Crystal	Symmetry	Method	Result
rocksalt columbium carbide	-	PBE+D3	cell volume (Z = 4) 88.08 Å³
intermetallic Ni3InSn2	R32	SevenNet-l3i5 (machine-learned potential)	volume of the conventional unit cell (hexagonal axes) 630.6 Å³; number of atoms in the cell 36
intermetallic CsKIn3	I4/mmm	LDA+SOC	unit cell volume 702.7 Å³; number of formula units Z 4
copper cadmium chloride CuCd3Cl8	C2/m	r2SCAN+U+rVV10	cell volume (Z = 2) 568.3 Å³
intermetallic Cr2Fe3Rh4	C2/m	DFT (r2SCAN)	unit cell volume 240.5 Å³; number of atoms in the cell 18
barium magnesium oxide BaMgO2	P3121	DFT (r2SCAN)	unit cell volume 203.6 Å³; number of formula units Z 3
ZrSi2	Cmcm	B3LYP	volume of the conventional unit cell 207.5 Å³; number of atoms in the cell 12
monazite-type lanthanum orthovanadate	-	HSE06+D3	unit-cell volume 323.8 Å³; number of formula units Z 4